DFT results

We ran hybrid DFT (HSE06) on interstitial silver in melt-quenched amorphous TiO2 (⟨…⟩ over sites) (remark: this method missed its lab check; a learned potential made the glass; often inside a band) and found that its vertical charge transition level above the VBM, charge +2 to +3 is -0.10 eV and its vertical CTL (+2 → +3) depth from the CBM is 4.34 eV.
We ran DFT (r2SCAN) on Au in Fm-3m (-0.75% biaxial strain in the (111) plane) and found that its lattice parameter a is 4.124 Å, its calculated density is 18.65 g cm⁻³, its mean nearest-neighbour distance is 2.896 Å, its minimum distance from Au to its nearest neighbors is 2.896 Å, its distance from gold to the furthest atom in its first coordination sphere is 2.937 Å and its relative change in the (111) interplanar spacing is 1.334 %. Measurements on unstrained Au (fcc, Fm-3m) find a = 4.079 Å (298 K, X-ray diffraction). Measurements on unstrained Au (native gold, Fm-3m) find a density of 19.3 g/cm³.
We ran r2SCAN+rVV10 on Rh2TeSCl2 in Cm and found that its mean atomic volume is 21.5 A^3/atom.
We ran HSE06+D3(BJ) on CF5NS2 in P-1 (P = 1 GPa) and found that its lowest zone-center optical phonon frequency (negative if imaginary) is 36.97 1/cm.
When C4H5O3F3 in C2 is calculated with r2SCAN+rVV10, the ΔHf is -0.99 eV per atom.
When Ca2ZnGa3 in P-6m2 is calculated with DFT (r2SCAN), the calculated density is 4.52 g cm⁻³, the energy above the lowest-energy combination of other phases is 31 meV atom⁻¹, the atomization energy per atom is 2.87 eV per atom and the total density of states (TDOS) at EF is 0.43 per eV per atom.
When In2Nb6VCl18 in R-3 is calculated with r2SCAN+U (remark: without LO-TO splitting), the highest optical phonon frequency at Γ is 367 1/cm.
When SrRu2GeAs in I4mm ((001)-plane biaxial strain: +1%) is calculated with DFT-PBEsol, the lowest zone-center optical phonon frequency (negative if imaginary) is 117.9 1/cm.
When PdPt7Ge2Bi2 in I4/mmm is calculated with DFT (r2SCAN), the unscreened free-carrier plasma energy ħω_p is 5.04 eV, the minimum Drude plasma frequency over polarization directions is 2.13 eV, the −ε′/ε″ (633 nm) is 0.62, the opaque-surface solar absorptance α_sol is 30 %, the light transmittance τv of a 10 nm layer is 22 % and the width of the hyperbolic region is 0.00 eV.
When URh2Si2 in I4/mmm is calculated with PBEsol+SOC, the average DOS within approximately ±0.4 eV of the Fermi level is 1.256 states/eV per atom, the maximum spin magnetic moment on a single atom is 1.262 Bohr magnetons and the largest magnitude of the atomic orbital moment μL is 2.014 Bohr magnetons. Measurements on URh2Si2 (I4/mmm) find an ordered moment of 1.95 μB (ThCr2Si2 type, for U).
When ZrGe2O6 in Cm is calculated with DFT (r2SCAN) (remark: doubtful), the hole conductivity effective mass (directional harmonic mean) is 2.380 m_0.
We ran DFT (r2SCAN) on TiV2Au in P4_2/mmc and found that its electric field gradient Vzz at Ti is 3.33 ×10²¹ V/m², its η of the EFG at Ti is 0.02, its Ti NQCC (absolute value) is 19.9 MHz, its highest Ti NQR frequency is 4.27 MHz and its electric field gradient Vzz at V is -0.99 ×10²¹ V/m².